First-principles data

| Compound | Space group | Case | Theory | Result | measured |
|---|---|---|---|---|---|
| tetrataenite (NiFe) | - | substitutional tungsten on the iron site, substitution level 1/16 | GGA-PBEsol | density of states within about 0.4 eV of the Fermi level 0.801 states/eV per atom; spin polarisation near the Fermi level -25.07 %; net spin moment of the cell 45.46 μB; largest spin moment on one atom 2.617 μB | - |
| YbMgGe | Pnma | - | AM05 | density of states within about 0.4 eV of the Fermi level 0.172 states/eV per atom | - |
| Mo₂RhPt | P4/mmm, #123 | neutral antisite platinum on the rhodium sublattice, 32-atom supercell | r2SCAN-L | density of states within about 0.4 eV of the Fermi level 0.772 states/eV per atom | - |
| Sc₂PAs | P4/mmm, #123 | - | LDA | density of states within about 0.4 eV of the Fermi level 0.151 states/eV per atom | - |
| Y₈P₄TeSe₃ | Imm2, #44 | under 2 GPa pressure | SCAN | density of states within about 0.4 eV of the Fermi level 0.347 states/eV per atom | - |
| ZrTiGeSi3 | C2 | - | r²SCAN | density of states within about 0.4 eV of the Fermi level 0.336 states/eV per atom; highest zone-centre vibration of the computed cell 390.3 cm⁻¹ | - |
| CoNi₃GeSi₃ | Pmm2, #25 | - | HSE | density of states within about 0.4 eV of the Fermi level 0.132 states/eV per atom | - |
| La₃Rh₂PtSn₃ | P31m, #157 | neutral antisite tin on the rhodium sublattice, 27-atom supercell | GGA-PBEsol | density of states within about 0.4 eV of the Fermi level 0.399 states/eV per atom | - |
| Si-V | - | P6/mmm before relaxation | HSE12 | density of states within about 0.4 eV of the Fermi level 0.278 states/eV per atom | - |
| Ti₃Mo₃C₄N₂ | P4mm, #99 | - | SG4 | density of states within about 0.4 eV of the Fermi level 0.468 states/eV per atom | - |
| Nb₃VSe₁₀ | Pm, #6 | -1% equibiaxial strain in (001) | rev-vdW-DF2 | density of states within about 0.4 eV of the Fermi level 0.257 states/eV per atom; energy relative to the unstrained cell 1.460 meV/atom; mean in-plane stress, positive in tension -0.921 GPa | - |
| NbWMo2Si8 | I4/mmm | neutral Mo vacancy, 24-atom cell | r²SCAN | density of states within about 0.4 eV of the Fermi level 0.270 states/eV per atom | - |
| MnAu₂ | I4/mmm, #139 | - | r2SCAN+rVV10 | density of states within about 0.4 eV of the Fermi level 0.308 states/eV per atom; spin polarisation near the Fermi level -10.99 %; largest spin moment on one atom 4.197 μB | ordered moment = 3.04 μB (tetragonal, for Mn, 290 K) |
| ZrTe₂ | P6₃mc, #186 | substitutional yttrium on the zirconium site, 12.5% Y doping | HSE06+D3(BJ) | density of states within about 0.4 eV of the Fermi level 0.170 states/eV per atom | - |
| Y5NiPb3 | P63/mcm | neutral Pb-on-Y antisite (8-fold site), 36-atom cell | SG4 | density of states within about 0.4 eV of the Fermi level 0.701 states/eV per atom | - |
| Fe₆GaAl₅ | Cmmm, #65 | ferromagnetic | BEEF-vdW | density of states within about 0.4 eV of the Fermi level 1.145 states/eV per atom; spin polarisation near the Fermi level -62.88 %; largest spin moment on one atom 1.118 μB | - |